Computed values

Bi1 O6 Sr3 (R-3) / OFR2 / unit cell volume (hexagonal axes) 490.8 Å³ / number of atoms in the cell 30
Cu2 Mn1 O8 V2 (P-1) / PBE+U / unit cell volume (13 atoms) 184.7 Å³
N3 Y1 Zr2 (I4/mmm) / WC / unit cell volume 151.6 Å³ / number of atoms in the cell 12
Au1 Hf4 Rh1 (P4/mmm) / DFT (LDA) / unit cell volume (Z = 1) 110.9 Å³
O2 Se1 Sr1 Zr1 (P4/mmm) / DFT-PBE / unit cell volume (Z = 1) 97.03 Å³ / volume per atom 19.41 Å³
Br2 H6 N2 Sn1 (Fmm2) / r2SCAN+rVV10 / unit cell volume 642.4 Å³ / number of atoms in the cell 44 / volume per atom 14.60 Å³
N3 Ti2 Zr2 (Cmmm) / DFT (r2SCAN) / unit cell volume (14 atoms) 172.1 Å³ / volume per atom 12.29 Å³
boron nitride (BN) (Fmm2) / DFT (LDA) / unit cell volume 70.33 Å³ / number of formula units Z 4 / volume per atom 8.791 Å³
Ag4Sn (I4/m) / DFT (r2SCAN) / unit cell volume (10 atoms) 185.1 Å³
Fe4 Rh1 W1 (F-43m) / DFT (r2SCAN) / unit cell volume 299.5 Å³ / number of atoms in the cell 24 / volume per atom 12.48 Å³
RuCoAg2Al6 (P3m1) / SG4 / unit cell volume (Z = 1) 156.8 Å³ / volume per atom 15.68 Å³
BiMoSbSe5 (P3) / r2SCAN+rVV10 / unit cell volume 833.3 Å³ / number of atoms in the cell 32
Cd1 O3 Zn2 (Cm) / DFT-PBE / unit cell volume 331.4 Å³ / number of atoms in the cell 24 / volume per atom 13.81 Å³
Ir1 Si2 Ti2 (P4/mbm) / SevenNet-0 (machine-learned potential) / unit cell volume 147.7 Å³ / number of atoms in the cell 10 / volume per atom 14.77 Å³
C1 Ir2 Mo2 (R-3m) / DFT (r2SCAN) / unit cell volume (hexagonal axes) 194.4 Å³ / number of formula units Z 3
Zn5S2Te3 (R3m) / PET-OMat-S (machine-learned potential) / unit cell volume (hexagonal axes) 772.3 Å³ / number of formula units Z 3
Ce2CoNiN (P4/mmm) / DFT-PBEsol / unit cell volume 83.54 Å³ / number of formula units Z 1
tetragonal gamma-lithium metaaluminate / r2SCAN+rVV10 / unit cell volume (Z = 4) 165.0 Å³
As1 Ir1 La1 (I41md) / revTPSS / unit cell volume (Z = 4) 260.4 Å³ / volume per atom 21.70 Å³
LuCo3B2 (P6/mmm) / vdW-DF3-opt2 / unit cell volume 62.76 Å³ / number of atoms in the cell 6
Ga1 In1 O3 (R3m) / DFT (r2SCAN) / unit cell volume (hexagonal axes) 182.7 Å³ / number of formula units Z 3
L21 Ru2FeSi / DFT (r2SCAN) / unit cell volume 202.6 Å³ / number of atoms in the cell 16
AlAgSTe (Pmm2) / DFT (r2SCAN) / unit cell volume (4 atoms) 101.8 Å³
C2 Ta1 Ti1 (P-6m2) / PET-OMat-S (machine-learned potential) / unit cell volume (Z = 1) 50.88 Å³
NbRu3 (I4/mmm) / SevenNet-0 (machine-learned potential) / unit cell volume 119.8 Å³ / number of formula units Z 2
Cd1 Hg2 S1 Te2 (Imm2) / Stillinger-Weber (force field) / unit cell volume (Z = 2) 367.0 Å³
Hf2 S8 Sn1 Ti1 (Cm) / PBE+D3(BJ) / unit cell volume 506.6 Å³ / number of formula units Z 2 / volume per atom 21.11 Å³
Ge1 Nb2 Sb2 Si1 (P-4m2) / revTPSS / unit cell volume 110.1 Å³ / number of formula units Z 1 / volume per atom 18.34 Å³
Ba1 F4 Sr1 (P4/nmm) / DFT-PBEsol / unit cell volume 211.2 Å³ / number of formula units Z 2
Ca1 Ir1 La1 (P3m1) / TPSS / unit cell volume 98.41 Å³ / number of atoms in the cell 3
Al3InP3As (Pmm2) / DFT (r2SCAN) / unit cell volume (8 atoms) 178.4 Å³
cubic Laves phase LuAl2 / SCAN / unit cell volume (Z = 8) 453.6 Å³